{"formula": "BiIn3Pt4Sr2", "sg": "P-4m2, no. 115", "xc": "DFT-r2SCAN", "number of electrons in occupied 5d states per Pt atom": 9.2, "EF-referenced center of mass of the occupied Pt 5d partial DOS [eV]": -3.06, "number of electrons in occupied 5s states per In atom": 1.4, "EF-referenced center of mass of the occupied In 5s partial DOS [eV]": -5.85, "number of electrons in occupied 5p states per In atom": 2.2, "EF-referenced center of mass of the occupied In 5p partial DOS [eV]": -3.03}
{"formula": "RhCsTeO6", "sg": "P312, no. 149", "xc": "DFT-r2SCAN", "E_above_hull [meV/atom]": 28, "cohesive energy of the solid [eV atom⁻¹]": 3.95, "mass density [g/cm^3]": 4.78, "formation energy with SOC [eV atom⁻¹]": -1.113}
{"formula": "PtLaSbO6", "sg": "P312, no. 149", "case": "p-type conduction", "xc": "r2SCAN + SOC", "remark": "The holes are so heavy that they may hop rather than move in bands, which the calculation assumes", "Seebeck coefficient at 900 K and a carrier concentration of 1e+18 cm⁻³ [μV K⁻¹]": 853, "Seebeck coefficient at 900 K and a carrier concentration of 1e+19 cm⁻³ [μV K⁻¹]": 655, "Seebeck coefficient at 900 K and a carrier concentration of 1e+20 cm⁻³ [μV K⁻¹]": 456, "Seebeck coefficient at 900 K and a carrier concentration of 1e+21 cm⁻³ [μV K⁻¹]": 255}
{"formula": "ScCa2S3", "sg": "P-3m1, no. 164", "case": "with the lattice vectors of Ca2YS3", "xc": "DFT-r2SCAN", "minimum optical phonon frequency ω_min at the Γ point (imaginary modes negative) [cm^-1]": 122.0}
{"formula": "amorphous Al0.53Ti0.47O1.73", "xc": "r2SCAN+rVV10", "remark": "a learned potential made the glass", "Cahill–Pohl κ_min at room temperature [W/m-K]": 1.3, "Cahill-Pohl minimum thermal conductivity at high temperature [W/m-K]": 1.7, "longitudinal sound velocity vl [km/s]": 7.33, "transverse speed of sound [km/s]": 3.85}
{"formula": "beryllonite (sodium beryllium phosphate)", "sg": "P2_1/c, no. 14", "xc": "DFT-r2SCAN", "ΔHf [eV atom⁻¹]": -2.67}
{"formula": "Pt4PdRh", "sg": "Fddd, no. 70", "xc": "DFT-r2SCAN", "total magnetic moment per atom [μ_B/atom]": 0.42}
{"formula": "Cs2NaSmCl6", "sg": "Fm-3m", "case": "holes", "xc": "r2SCAN + SOC", "(PF/τ)_max (300 K) [×10¹⁰ W/(m K² s)]": 26, "(PF/τ)_max (600 K) [×10¹⁰ W/(m K² s)]": 39, "(PF/τ)_max (900 K) [×10¹⁰ W/(m K² s)]": 43}